- Mn2GeSe4 (No. 121), (101) facet, thickness t = 10.1 Å: PBEsol (remark: not the ground state) surface energy σ 0.38 J/m2
- Gd2CuTiO6 (P21/m), (111) surface: r2SCAN (remark: may be polar) surface energy σ 1.35 J/m2
- dolomite-type SrSn(BO3)2 (No. 148), (10-14) facet, top layer O, then O and B: r2SCAN surface energy σ 0.86 J/m2
- Bi15Sc16TaS48 (R3), (11-23) surface: r2SCAN surface energy σ 0.56 J/m2
- InAlAsSb (No. 160), (11-20) facet, thickness t = 6.5 Å: PBEsol surface energy σ 0.56 J/m2
- SrAlH5 (Pbcm), (010) surface: r2SCAN surface energy σ 0.40 J/m2
- Ba4SbBiO (No. 107), (100) facet, thickness t = 10.4 Å: r2SCAN surface energy σ 0.56 J/m2
- Sr3Ag2Al7 (R-3m), (01-12) surface, ending in AgAl2 over Sr: r2SCAN surface energy σ 0.85 J/m2
- LaSc3TaCN4 (No. 12), (100) facet: r2SCAN surface energy σ 0.44 J/m2
- CaSe2 (Pa-3), (100) surface: r2SCAN surface energy σ 0.38 J/m2
- Sr2CaTeO6 (P21/c), (10-1) surface, ending in O over O: r2SCAN surface energy σ 1.36 J/m2
- BaAuO2 (P63/mmc), (11-20) surface, 10.5 Å film: r2SCAN surface energy σ 0.43 J/m2
- Na7Cd5 (No. 12), (111) facet: r²SCAN+rVV10 surface energy σ 0.42 J/m2
- Hf3Ti3GeSi2 (No. 189), (10-10) facet, thickness t = 12.1 Å: PET-MAD-S 1.6 (machine-learned potential) surface energy σ 2.40 J/m2
- YWN3 (No. 40), (100) facet, thickness t = 3.7 Å: TM (remark: doubtful: it includes the strain energy of another functional's geometry) surface energy σ 1.34 J/m2
- TiO2-II (Pbcn), (110) surface, ending in O over Ti: r2SCAN surface energy σ 1.17 J/m2; vs experiment: TiO2 (rutile, P42/mnm): mean surface energy = 2.2 J/m² (anhydrous surface)
- SrPtZn (No. 187), (11-20) facet, thickness t = 4.3 Å: r2SCAN surface energy σ 0.85 J/m2
- Ta6Ni7Sn7 (No. 146), (3-2-12) facet, NM calculation: r2SCAN surface energy σ 1.99 J/m2
- perovskite calcium stannate, (140) facet: r2SCAN surface energy σ 1.51 J/m2
- Y2Rh3Al (R-3m), (20-25) surface: r²SCAN+rVV10 surface energy σ 1.92 J/m2
- HfTa3C2 (No. 164), (20-21) facet: r2SCAN surface energy σ 2.47 J/m2
- Ag2CdSnSe2S2 (No. 5), (130) facet: r2SCAN surface energy σ 0.43 J/m2
- MgBiS2Br (C2/m), (100) surface, 18.9 Å film: HSE06 surface energy σ 0.33 J/m2
- LaBi3Ni4O12 (P1), (001) surface: r²SCAN+U (remark: may be polar) surface energy σ 0.94 J/m2